{"compound": "Y5As4Te", "space_group": "C2/m", "method": "r²SCAN+rVV10", "density of states at the Fermi level with spin-orbit coupling [per eV per atom]": 0.20}
{"compound": "Hf4GeC2As", "space_group": "P-6m2", "method": "r²SCAN", "density of states at the Fermi level with spin-orbit coupling [per eV per atom]": 0.30}
{"compound": "EuHfAs2", "space_group": "R-3m", "method": "r²SCAN", "density of states at the Fermi level with spin-orbit coupling [per eV per atom]": 0.68}
{"compound": "palladium tin arsenide Pd5SnAs", "space_group": "P4/mmm", "method": "r²SCAN", "density of states at the Fermi level with spin-orbit coupling [per eV per atom]": 0.49}
{"compound": "NaSr2TeO6", "space_group": "P2_1/c", "method": "r²SCAN", "density of states at the Fermi level with spin-orbit coupling [per eV per atom]": 0.36}
{"compound": "cobalt vanadium telluride CoVTe4", "space_group": "Pmn2_1", "method": "r²SCAN+rVV10", "density of states at the Fermi level with spin-orbit coupling [per eV per atom]": 0.33}
{"compound": "Y8SbAs3Te4", "space_group": "R-3m", "method": "r²SCAN+rVV10", "density of states at the Fermi level with spin-orbit coupling [per eV per atom]": 0.38}
{"compound": "Sc2Mn3Ir", "space_group": "P63/mmc", "method": "r²SCAN", "density of states at the Fermi level with spin-orbit coupling [per eV per atom]": 0.81, "cohesive energy per atom with spin-orbit coupling (SOC) [eV atom⁻¹]": 4.47}
{"compound": "Mg-Ni-Ir-Sn compound Mg2NiIr3Sn4", "space_group": "P-4m2", "method": "r²SCAN", "density of states at the Fermi level with spin-orbit coupling [per eV per atom]": 0.41}
{"compound": "Sr-Au-Bi compound Sr3Au2Bi2", "space_group": "C2/m", "method": "r²SCAN+rVV10", "density of states at the Fermi level with spin-orbit coupling [per eV per atom]": 0.40}
{"compound": "Ba-Au-Ga compound Ba4Au3Ga", "space_group": "Pmm2", "method": "r²SCAN", "density of states at the Fermi level with spin-orbit coupling [per eV per atom]": 0.63}
{"compound": "ScPd5Pt6", "space_group": "Immm", "method": "r²SCAN", "density of states at the Fermi level with spin-orbit coupling [per eV per atom]": 1.25}
{"compound": "Gd2IrPb", "space_group": "P4/mmm", "method": "r²SCAN", "density of states at the Fermi level with spin-orbit coupling [per eV per atom]": 0.52}
{"compound": "Ca-Pt-Ag-Ga compound CaPtAgGa2", "space_group": "P4/nmm", "method": "r²SCAN", "density of states at the Fermi level with spin-orbit coupling [per eV per atom]": 0.48}
{"compound": "VIrPt2", "space_group": "Ama2", "method": "r²SCAN", "density of states at the Fermi level with spin-orbit coupling [per eV per atom]": 0.89, "cohesive energy per atom with spin-orbit coupling (SOC) [eV atom⁻¹]": 5.79}
{"compound": "Sr-Pt-In compound SrPt2In3", "space_group": "Cmcm", "method": "r²SCAN", "density of states at the Fermi level with spin-orbit coupling [per eV per atom]": 0.35}
{"compound": "TaNb2Te4Se2", "space_group": "P3m1", "method": "r²SCAN+rVV10", "density of states at the Fermi level with spin-orbit coupling [per eV per atom]": 0.39}
{"compound": "Ta-Nb-Mo compound Ta2Nb3Mo2", "space_group": "R-3m", "method": "r²SCAN", "density of states at the Fermi level with spin-orbit coupling [per eV per atom]": 0.94}
{"compound": "NaCl-type thulium monobismuthide", "method": "r²SCAN+rVV10", "density of states at the Fermi level with spin-orbit coupling [per eV per atom]": 0.14}
{"compound": "copper palladium tin selenide Cu2PdSnSe4", "space_group": "I-42m", "method": "r²SCAN", "density of states at the Fermi level with spin-orbit coupling [per eV per atom]": 0.69}
{"compound": "calcium neptunium hafnium nitride Ca2NpHfN4", "space_group": "P2/m", "method": "r²SCAN", "density of states at the Fermi level with spin-orbit coupling [per eV per atom]": 0.10}
{"compound": "Sc6Au5Zn", "space_group": "Cmmm", "method": "r²SCAN", "density of states at the Fermi level with spin-orbit coupling [per eV per atom]": 0.56}
{"compound": "Hf-Ta-Bi compound Hf2TaBi", "space_group": "P4/mmm", "method": "r²SCAN", "density of states at the Fermi level with spin-orbit coupling [per eV per atom]": 0.64}
{"compound": "Y4PdTeSe2", "space_group": "P2/m", "method": "r²SCAN+rVV10", "density of states at the Fermi level with spin-orbit coupling [per eV per atom]": 0.56}